Computed values

tetragonal CuGaHg2S4 (No. 82), p-type conduction
functional: HSE06 + spin-orbit coupling
highest power factor over relaxation time (300 K): 16 ×10¹⁰ W/(m K² s)
highest power factor over relaxation time (600 K): 42 ×10¹⁰ W/(m K² s)
highest power factor over relaxation time (900 K): 67 ×10¹⁰ W/(m K² s)